According to r²SCAN, intermetallic AgMg2Ga (#160) has a wavenumber of the lowest-lying optical phonon at the Brillouin zone centre (negative if imaginary) of 64.23 cm⁻¹.
According to PBEsol, intermetallic Ta2V3Ni (#166) has a wavenumber of the lowest-lying optical phonon at the Brillouin zone centre (negative if imaginary) of 131.5 cm⁻¹, an ab-plane electron-phonon resistivity at 300 K of 49.88 μΩ-cm, a phonon-limited resistivity along the c axis at 300 K of 52.65 μΩ-cm, an electron-phonon coupling strength λ of 0.597 and an electron mean free path at 300 K of 2.143 nm.
According to SG4, intermetallic TiCu3 (#123) has a wavenumber of the lowest-lying optical phonon at the Brillouin zone centre (negative if imaginary) of 142.3 cm⁻¹.
According to HISS+SOC, ordered In0.5Al0.5P (#122) ((001) in-plane biaxial strain of +1.5%) has a wavenumber of the lowest-lying optical phonon at the Brillouin zone centre (negative if imaginary) of 94.42 cm⁻¹.
At the SevenNet-l3i5 (machine-learned potential) level, intermetallic SrMgZn2 (#160) shows a wavenumber of the lowest-lying optical phonon at the Brillouin zone centre (negative if imaginary) of 56.54 cm⁻¹.
According to r²SCAN, Hf2TiSnC4 (P3m1) has a wavenumber of the lowest-lying optical phonon at the Brillouin zone centre (negative if imaginary) of 68.19 cm⁻¹, a direction-averaged lattice contribution to the thermal conductivity at 300 K of 41.97 W/(m K), a phonon thermal conductivity κph in the plane normal to c at 300 K of 53.85 W/(m K), a lattice thermal conductivity in the c direction at 300 K of 18.22 W/(m K) and an average κL at 300 K (isotopically pure) of 46.72 W/(m K).
At the PBEsol level, HgPb3Se3Te (#160) shows a wavenumber of the lowest-lying optical phonon at the Brillouin zone centre (negative if imaginary) of 31.07 cm⁻¹.
At the HSE12s level, intermetallic CoRuAu2 (#119) shows a wavenumber of the lowest-lying optical phonon at the Brillouin zone centre (negative if imaginary) of 80.87 cm⁻¹.
At the PET-OMat-S (machine-learned potential) level, intermetallic Sc5Co4Ni (#123) shows a wavenumber of the lowest-lying optical phonon at the Brillouin zone centre (negative if imaginary) of 63.65 cm⁻¹.
At the PBEsol level, intermetallic TiRuAl2 (#216) shows a wavenumber of the lowest-lying optical phonon at the Brillouin zone centre (negative if imaginary) of 189.1 cm⁻¹, a direction-averaged lattice contribution to the thermal conductivity at 300 K of 13.27 W/(m K) and an average κL at 300 K (isotopically pure) of 13.61 W/(m K).
At the PET-OMAD-S (machine-learned potential) level, intermetallic TiIr2Au (#123) shows a wavenumber of the lowest-lying optical phonon at the Brillouin zone centre (negative if imaginary) of 108.1 cm⁻¹.
According to rVV10, Pt3TeS5 (#8) (-1.5% uniaxial strain parallel to [010]) has a wavenumber of the lowest-lying optical phonon at the Brillouin zone centre (negative if imaginary) of 55.35 cm⁻¹.
At the PBEsol level, CaH2CdO2Cl2 (#156) shows a wavenumber of the lowest-lying optical phonon at the Brillouin zone centre (negative if imaginary) of 43.95 cm⁻¹, an average electronic part of the relative permittivity of 3.375, an orientationally averaged refractive index in the long-wavelength limit of 1.837 and a signed birefringence (nε − nω) of -0.055.
At the HSEsol level, intermetallic Ti3Ga3Al2 (#47) shows a wavenumber of the lowest-lying optical phonon at the Brillouin zone centre (negative if imaginary) of 121.4 cm⁻¹.
At the r2SCAN+D3(BJ) level, gray As (R-3m) (+1% uniaxial strain along [1-100]) shows a wavenumber of the lowest-lying optical phonon at the Brillouin zone centre (negative if imaginary) of 181.8 cm⁻¹.
At the MACE-MPA-0 (machine-learned potential) level, intermetallic Co8Au (#139) shows a wavenumber of the lowest-lying optical phonon at the Brillouin zone centre (negative if imaginary) of 103.5 cm⁻¹.